Computed values

- RbScInTe3 [P21/m, no. 11]: r2SCAN+rVV10 formation energy relative to the convex hull 60 meV per atom, energy of cohesion 3.61 eV per atom, N(E_F) 0.34 per eV per atom, γ_band 4.80 mJ/(mol K²), volumetric mass density 5.00 g/cm³, formation enthalpy with spin-orbit coupling -1.072 eV per atom
- Mg3VH7 [P63/mmc, no. 194]: DFT (r2SCAN) formation energy relative to the convex hull 87 meV per atom, energy of cohesion 2.56 eV per atom, N(E_F) 0.09 per eV per atom, γ_band 2.3 mJ/(mol K²), volumetric mass density 2.04 g/cm³
- Hf3Zr2Co2 [C2/m, no. 12]: DFT (r2SCAN) formation energy relative to the convex hull 69 meV per atom, energy of cohesion 5.88 eV per atom, N(E_F) 0.84 per eV per atom, γ_band 13.79 mJ/(mol K²), volumetric mass density 10.4 g/cm³, formation enthalpy with spin-orbit coupling -0.187 eV per atom
- LaPd5Ge2 [Immm, no. 71]: DFT (r2SCAN) formation energy relative to the convex hull 29 meV per atom, energy of cohesion 4.73 eV per atom, N(E_F) 0.39 per eV per atom, γ_band 7.28 mJ/(mol K²), volumetric mass density 9.57 g/cm³
- ScHf2Zr3 [P-62m, no. 189]: DFT (r2SCAN) formation energy relative to the convex hull 22 meV per atom, energy of cohesion 5.64 eV per atom, N(E_F) 0.68 per eV per atom, γ_band 9.66 mJ/(mol K²), volumetric mass density 8.07 g/cm³, formation enthalpy with spin-orbit coupling -0.004 eV per atom
- YHfCu [I4/mmm]: DFT (r2SCAN) formation energy relative to the convex hull 67 meV per atom, energy of cohesion 4.89 eV per atom, N(E_F) 0.38 per eV per atom, γ_band 2.67 mJ/(mol K²), volumetric mass density 8.26 g/cm³, formation enthalpy with spin-orbit coupling -0.096 eV per atom
- Sr3Cu2Si3 [Cmcm]: DFT (r2SCAN) formation energy relative to the convex hull 59 meV per atom, energy of cohesion 3.79 eV per atom, N(E_F) 0.51 per eV per atom, γ_band 9.60 mJ/(mol K²), volumetric mass density 4.13 g/cm³
- Cu2HgSnTe2Se2 [C2]: r2SCAN+rVV10 formation energy relative to the convex hull 23 meV per atom, energy of cohesion 3.09 eV per atom, N(E_F) 0.011 per eV per atom, γ_band 0.24 mJ/(mol K²), volumetric mass density 6.63 g/cm³, formation enthalpy with spin-orbit coupling -0.234 eV per atom
- Y4BBr6 [C2/c, no. 15]: r2SCAN+rVV10 formation energy relative to the convex hull 0.0 meV per atom, energy of cohesion 4.72 eV per atom, N(E_F) 0.30 per eV per atom, γ_band 7.7 mJ/(mol K²), volumetric mass density 4.60 g/cm³
- Ti3In2Ga [Cmmm, no. 65]: DFT (r2SCAN) formation energy relative to the convex hull 47 meV per atom, energy of cohesion 3.94 eV per atom, N(E_F) 0.52 per eV per atom, γ_band 7.44 mJ/(mol K²), volumetric mass density 6.85 g/cm³
- Fe [Fd-3m, no. 227]: DFT (r2SCAN) formation energy relative to the convex hull 128 meV per atom, energy of cohesion 4.54 eV per atom, N(E_F) 0.21 per eV per atom, γ_band 0.49 mJ/(mol K²), volumetric mass density 7.53 g/cm³; vs measured: Fe (Im-3m): cohesive energy = 4.33 eV per atom (heat of atomization); Fe (α, Im-3m): Sommerfeld coefficient = 4.98 mJ/(mol K²) (low-temperature specific heat); Fe (α, bcc, Im-3m): density = 7.87 g/cm³ (298 K)
- Sc6Rh5Pt [Cmmm, no. 65]: DFT (r2SCAN) formation energy relative to the convex hull 8 meV per atom, energy of cohesion 5.86 eV per atom, N(E_F) 0.43 per eV per atom, γ_band 12.2 mJ/(mol K²), volumetric mass density 8.10 g/cm³, formation enthalpy with spin-orbit coupling -1.101 eV per atom
- Ni5Pt7 [P-1, no. 2]: DFT (r2SCAN) formation energy relative to the convex hull 45 meV per atom, energy of cohesion 5.34 eV per atom, N(E_F) 0.95 per eV per atom, γ_band 26.8 mJ/(mol K²), volumetric mass density 16.86 g/cm³, formation enthalpy with spin-orbit coupling -0.077 eV per atom
- CaIrAs [P213, no. 198]: DFT (r2SCAN) formation energy relative to the convex hull 34 meV per atom, energy of cohesion 4.88 eV per atom, N(E_F) 0.20 per eV per atom, γ_band 1.41 mJ/(mol K²), volumetric mass density 7.86 g/cm³, formation enthalpy with spin-orbit coupling -0.836 eV per atom
- TlMn4O8 [C2/m]: r2SCAN+U formation energy relative to the convex hull 57 meV per atom, N(E_F) 0.31 per eV per atom, γ_band 9.4 mJ/(mol K²), volumetric mass density 4.65 g/cm³, formation enthalpy with spin-orbit coupling -1.724 eV per atom
- Rh3Zn2In2 [C2/m, no. 12]: DFT (r2SCAN) formation energy relative to the convex hull 102 meV per atom, energy of cohesion 3.82 eV per atom, N(E_F) 0.42 per eV per atom, γ_band 7.00 mJ/(mol K²), volumetric mass density 9.94 g/cm³
- RbCu4P2 [R-3m, no. 166]: DFT (r2SCAN) formation energy relative to the convex hull 3 meV per atom, energy of cohesion 3.55 eV per atom, N(E_F) 0.23 per eV per atom, γ_band 3.78 mJ/(mol K²), volumetric mass density 5.53 g/cm³
- Sc4Co2Pd [R-3m, no. 166]: DFT (r2SCAN) formation energy relative to the convex hull 115 meV per atom, energy of cohesion 4.58 eV per atom, N(E_F) 0.50 per eV per atom, γ_band 8.19 mJ/(mol K²), volumetric mass density 5.39 g/cm³
- ThPuH5 [P4/mmm, no. 123]: DFT (r2SCAN) formation energy relative to the convex hull 16 meV per atom, energy of cohesion 3.56 eV per atom, N(E_F) 0.38 per eV per atom, γ_band 6.37 mJ/(mol K²), volumetric mass density 10.02 g/cm³, formation enthalpy with spin-orbit coupling -0.562 eV per atom
- Ir2CuGe [Fm-3m, no. 225]: DFT (r2SCAN) formation energy relative to the convex hull 77 meV per atom, energy of cohesion 5.60 eV per atom, N(E_F) 0.30 per eV per atom, γ_band 2.80 mJ/(mol K²), volumetric mass density 16.22 g/cm³, formation enthalpy with spin-orbit coupling -0.066 eV per atom
- La2Mg4FePt [Amm2, no. 38]: DFT (r2SCAN) formation energy relative to the convex hull 115 meV per atom, energy of cohesion 3.45 eV per atom, N(E_F) 0.50 per eV per atom, γ_band 9.44 mJ/(mol K²), volumetric mass density 5.50 g/cm³, formation enthalpy with spin-orbit coupling -0.313 eV per atom
- ordered PdGa0.75Al0.25 [R3, no. 146]: DFT (r2SCAN) formation energy relative to the convex hull 2 meV per atom, energy of cohesion 4.29 eV per atom, N(E_F) 0.26 per eV per atom, γ_band 1.22 mJ/(mol K²), volumetric mass density 9.38 g/cm³
- Li3AuHg2In3 [P-62m, no. 189]: DFT (r2SCAN) formation energy relative to the convex hull 0.0 meV per atom, energy of cohesion 2.17 eV per atom, N(E_F) 0.37 per eV per atom, γ_band 7.92 mJ/(mol K²), volumetric mass density 8.77 g/cm³, formation enthalpy with spin-orbit coupling -0.392 eV per atom
- HfWB2 [Amm2, no. 38]: DFT (r2SCAN) formation energy relative to the convex hull 99 meV per atom, energy of cohesion 7.38 eV per atom, N(E_F) 0.15 per eV per atom, γ_band 1.40 mJ/(mol K²), volumetric mass density 14.01 g/cm³, formation enthalpy with spin-orbit coupling -0.699 eV per atom
- EuNi9In2 [P4/mbm]: DFT (r2SCAN) formation energy relative to the convex hull 13 meV per atom, energy of cohesion 4.22 eV per atom, N(E_F) 0.81 per eV per atom, γ_band 22.9 mJ/(mol K²), volumetric mass density 9.24 g/cm³
- Ta5Mo3 [C2/m, no. 12]: DFT (r2SCAN) formation energy relative to the convex hull 14 meV per atom, energy of cohesion 7.24 eV per atom, N(E_F) 0.75 per eV per atom, γ_band 14.24 mJ/(mol K²), volumetric mass density 14.55 g/cm³, formation enthalpy with spin-orbit coupling -0.162 eV per atom
- Ta3Fe8Pt [R3m, no. 160]: DFT (r2SCAN) formation energy relative to the convex hull 12 meV per atom, energy of cohesion 5.72 eV per atom, N(E_F) 0.75 per eV per atom, γ_band 21.1 mJ/(mol K²), volumetric mass density 12.44 g/cm³, formation enthalpy with spin-orbit coupling -0.149 eV per atom
- TaCoGa [P-62m]: DFT (r2SCAN) formation energy relative to the convex hull 54 meV per atom, energy of cohesion 5.47 eV per atom, N(E_F) 0.07 per eV per atom, γ_band 0.51 mJ/(mol K²), volumetric mass density 12.25 g/cm³, formation enthalpy with spin-orbit coupling -0.301 eV per atom
- Ba2AuZn [Amm2, no. 38]: DFT (r2SCAN) formation energy relative to the convex hull 18 meV per atom, energy of cohesion 2.72 eV per atom, N(E_F) 0.82 per eV per atom, γ_band 7.72 mJ/(mol K²), volumetric mass density 6.45 g/cm³, formation enthalpy with spin-orbit coupling -0.484 eV per atom
- hcp Pd [P63/mmc]: DFT (r2SCAN) formation energy relative to the convex hull 33 meV per atom, energy of cohesion 4.07 eV per atom, N(E_F) 1.37 per eV per atom, γ_band 3.22 mJ/(mol K²), volumetric mass density 11.75 g/cm³; vs measured: Pd (Fm-3m): cohesive energy = 3.9 eV per atom (298 K), Sommerfeld coefficient = 9.4 mJ/(mol K²), density = 12.02 g/cm³ (wrought metal)
- Sc3Mn2RuGe3 [Amm2, no. 38]: DFT (r2SCAN) formation energy relative to the convex hull 0.0 meV per atom, energy of cohesion 4.80 eV per atom, N(E_F) 0.54 per eV per atom, γ_band 11.52 mJ/(mol K²), volumetric mass density 6.11 g/cm³
- Zr2CuP [Amm2, no. 38]: DFT (r2SCAN) formation energy relative to the convex hull 6 meV per atom, energy of cohesion 5.60 eV per atom, N(E_F) 0.53 per eV per atom, γ_band 5.00 mJ/(mol K²), volumetric mass density 6.73 g/cm³